Computed values

compound; symmetry; system; theory; remark; result; observed
cubic Y4PS3; No. 221; -; r2SCAN; -; "reflectivity at 450 nm 10 %; reflectivity at 550 nm 30 %; reflectivity at 633 nm 74 %; reflectivity at 650 nm 77 %"; -
CaCuP2O7; P21/c; at 300 K; r2SCAN; -; "phonon frequency below which 50% of the heat is carried 64 cm^-1; phonon frequency below which 90% of the heat is carried 174 cm^-1"; -
trigonal intermetallic ScPd3Ga2; No. 164; -; r2SCAN; -; "unscreened free-electron (Drude) plasma energy 5.43 eV; lowest principal unscreened plasma frequency 4.58 eV; lowest plasmon excitation energy 13.44 eV; LSPR quality factor −ε′/ε″ (λ = 633 nm) 0.29; total solar absorptance of an opaque surface 40 %; visible transmittance T_vis at a film thickness of 10 nm 40 %"; -
hexagonal BI3 (10-11); No. 176; -; r2SCAN+rVV10; -; specific surface energy 0.12 J m-2; -
tetragonal Ni12AlGe3 (nickel aluminum germanide); No. 123; -; r2SCAN; -; "average QTAIM atomic volume of Ni 11.2 Å³; average QTAIM atomic volume of Al 5.0 Å³; average QTAIM atomic volume of Ge 12.3 Å³"; -
trigonal Pd6BH3; No. 157; -; r2SCAN with the coupling to phonons; -; r2SCAN Sommerfeld coefficient 8.29 mJ/(mol K²); -
rhombohedral Y5BiSb4 (yttrium bismuth antimonide); No. 166; -; r2SCAN+rVV10; -; "imaginary dielectric function ε2 (interband only) at 3 eV 11; imaginary dielectric function ε2 (interband only) at 5 eV 10"; -
monoclinic BeNa2B2O5; No. 15; at T = 600 K; r2SCAN; -; "median phonon group velocity (heat-carrying modes, κ_max direction) 2.4 km/s; median lifetime of the phonons responsible for heat conduction along the easiest heat-flow direction 0.79 ps"; -
monoclinic SnCdS2 (tin cadmium sulfide); No. 5; -; HSE06; -; calculated E_gap 1.04 eV; -
1T-ZrS2; -; -; r2SCAN+rVV10; -; calculated E_gap 1.16 eV; band gap 1.82 eV
orthorhombic intermetallic Nb12WSn3; No. 47; -; r2SCAN; -; "principal component of the electric field gradient at the tungsten site -4.74 ×10²¹ V/m²; EFG asymmetry parameter η at the W site 0.00"; -
Ga2GeS; I-42d; -; r2SCAN; signs depend on the cell's orientation; "e14 0.46 C/m2; e36 0.39 C/m2"; -
orthorhombic ZnK2Ge2O6; No. 20; electrons; HSE06 + spin-orbit coupling; -; "thermoelectric power (TEP) at 900 K with doping of 1e+18 per cubic centimetre -526 μV/K; thermoelectric power (TEP) at 900 K with doping of 1e+19 per cubic centimetre -330 μV/K; thermoelectric power (TEP) at 900 K with doping of 1e+20 per cubic centimetre -150 μV/K"; -
polar orthorhombic ZrO2; -; Pt incorporated on the Zr sublattice (PtZr), at the defect's most favorable μ limit; r2SCAN with HSE06 band edges; -; "formation energy (charge +2, Fermi level at VBM) -0.23 eV; formation energy (charge +1, Fermi level at VBM) 0.43 eV; formation energy (charge 0, Fermi level at VBM) 1.66 eV; formation energy (charge -1, Fermi level at VBM) 4.51 eV; formation energy (charge -2, Fermi level at VBM) 7.55 eV; formation energy (charge -3, Fermi level at VBM) 12.01 eV"; -
rhombohedral Na4ThNp3S8 (sodium thorium neptunium sulfide); No. 166; -; r2SCAN; -; "principal component of the electric field gradient at the thorium site 6.71 ×10²¹ V/m²; EFG asymmetry parameter η at the Th site 0.00; Th NQCC (absolute value) 505 MHz; maximum thorium nuclear quadrupole resonance (NQR) frequency 151 MHz"; -
Ba2AgGa4Sn3; P-4m2; -; r2SCAN; -; "4p-projected electron count per Ga site in the occupied bands 2.3; band center ε_4p − EF of occupied Ga states -3.26 eV; 5s-projected electron count per Sn site in the occupied bands 1.3; band center ε_5s − EF of occupied Sn states -7.77 eV; 5p-projected electron count per Sn site in the occupied bands 2.9; band center ε_5p − EF of occupied Sn states -3.34 eV"; -